First-principles data

When Hf3Ge3N8 in R-3m (+3% biaxial strain in the (11-20) plane) is calculated with HSE06, the theoretical smallest direct gap is 2.413 eV.

We ran r2SCAN on trigonal Fe8Mo3Ru in P3m1, #156 and found that its field gradient Vzz (Ru) is 0.54 ×10²¹ V/m², its field gradient's asymmetry (Ru) is 0.00, its quadrupole coupling size (Ru) is 5.95 MHz and its highest NQR line (Ru) is 1.79 MHz.

When electrons in HfGeTe in P4/nmm is calculated with HSE06 + SOC, the Seebeck coefficient at 900 K (doping 1e+21 per cm³) is 6 μV/K.

We ran r2SCAN on monoclinic Ca4GaRh in C2/c, #15 and found that its elastic constant (C46) is 4.5 GPa.

We ran r2SCAN on Ca2Cu2HfS5 in C2/m (at 300 K) and found that its lattice thermal conductivity is 1.7 W/(m K), its isotopically pure lattice thermal conductivity is 1.7 W/(m K), its lattice thermal conductivity in 100 nm grains is 1.4 W/(m K), its lattice thermal diffusivity is 0.86 mm²/s, its isochoric heat capacity is 1.98 MJ/(m³ K) and its heat capacity weighted anharmonic linewidth percent of frequency is 4.7.

When tetragonal Al2Ni9W in P4/mmm, #123 is calculated with r2SCAN, the bulk modulus is 222 GPa.

We ran r2SCAN on monoclinic Ca8InPd2 in C2/m, #12 and found that its plasma frequency is 2.50 eV, its rms Fermi velocity is 3.68 ×10⁵ m/s, its resistivity times mean free path is 30.7 ×10⁻¹⁶ Ω m², its lowest plasma frequency is 2.35 eV, its highest plasma frequency is 2.73 eV and its resistivity times mean free path along best axis is 26.6 ×10⁻¹⁶ Ω m².

When tetragonal PtZr4 in I4/mmm, #139 is calculated with r2SCAN, the resistivity times mean free path along worst axis is 21.7 ×10⁻¹⁶ Ω m².

When cubic CsCuF6Fr2 in Fm-3m, #225 is calculated with HSE06, the lowest optical phonon at the zone centre (negative if imaginary) is 14.83 cm⁻¹.

When tetragonal BiLa2Pt4Sn3 in P-4m2, #115 is calculated with r2SCAN, the width of hyperbolic range is 0.00 eV and the mean interband ε2 from 800 to 2500 nm is 32.

We ran r2SCAN on orthorhombic Cd2S3Zn(132) in Imm2, #44 (S-terminated, with Cd2ZnS beneath, from the bulk band edges) and found that its surface electron affinity is 4.41 eV.

When orthorhombic Co3MoRu4 in Cmm2, #35 (at 3 GPa) is calculated with r2SCAN, the longest distance from Co to its first shell of neighbours is 2.705 Å and the change in volume is -1.082 %.

We ran DD-RSH-CAM on Li substituting for Sr in tetragonal O6Sc2Sr3 in I4/mmm, #139 (site 4e at 0 0 0.18) (remark: further charges may be stable) and found that its transition level above valence band (+1/-1) is 1.53 eV and its transition level below conduction band (+1/-1) is 3.99 eV.

We ran LDA on tetragonal AuCuIn4Sc6 in I4/mmm, #139 (remark: doubtful: it includes the strain energy of another functional's geometry) and found that its energy of formation is -0.52 eV/atom.

We ran r2SCAN+U on orthorhombic Cl7CsPu2 in Cmmm, #65 and found that its energy above hull is 6 meV/atom and its density is 4.30 g/cm³.

We ran r2SCAN on orthorhombic PdTa5 in Cmmm, #65 and found that its volume is 17.4 Å³/atom.

When NH4MnF3 in Pnma is calculated with r2SCAN+U, the mean electron mass is 0.52 m_e.

We ran r2SCAN on ScNb2Si2 in P4/mbm (remark: metallic, and in good metals electrons carry most of the heat) and found that its electronic thermal conductivity by Wiedemann Franz at 300 K is 40 W/(m K), its bulk over shear modulus is 1.35, its longitudinal sound speed is 7.52 km/s, its transverse sound speed is 4.59 km/s, its mean sound speed is 5.07 km/s, its Debye temperature is 594 K and its minimum lattice thermal conductivity is 1.4 W/(m K).

In the lab, GaN (F-43m) shows a band gap of 3.3 eV (zincblende, low temperature). We ran RS-DDH on zinc-blende GaN and found that its theoretical smallest direct gap is 3.059 eV.

When shirokshinite (F2KMg2NaO10Si4) is calculated with r2SCAN, the energy above hull is 0.0 meV/atom, the cohesive energy is 5.79 eV/atom and the density is 2.90 g/cm³.

When orthorhombic AuPd2Ti2 in Cmcm, #63 is calculated with r2SCAN, the resistivity times mean free path along worst axis is 20.2 ×10⁻¹⁶ Ω m².

We ran r2SCAN+rVV10 on triclinic C8H24N6NiO4 in P-1, #2 and found that its energy of formation is -0.26 eV/atom.

We ran r2SCAN on hexagonal Cd3Gd in P63/mmc, #194 and found that its net moment is 1.88 μB/atom.

When Y2CuGa2 in C2/m is calculated with r2SCAN, the volume is 20.9 Å³/atom.